DFT results

Calculations on BaAg2SiS3Se (P1) with PET-OMAD-S (machine-learned potential) yield a unit cell volume of 184.2 Å³ and a number of atoms in the cell of 8.

Calculations on tetragonal SrHfO3 (No. 140) with r2SCAN yield a volume of the conventional unit cell (20 atoms) of 273.6 Å³.